Sc$_3$C [C2/m] was studied in r2SCAN, from the Fermi surface, where its mean plasma frequency equals 2.02 eV.

Within r2SCAN, from the Fermi surface, D019 WIr3 [P63/mmc] is found to have a mean plasma frequency of 4.98 eV.

Within r2SCAN, from the Fermi surface, Zr$_4$ZnSi [P4/mcc] is found to have a mean plasma frequency of 3.25 eV.

WRu$_2$Ir [Pmm2] was studied in r2SCAN, from the Fermi surface, where its mean plasma frequency equals 6.27 eV.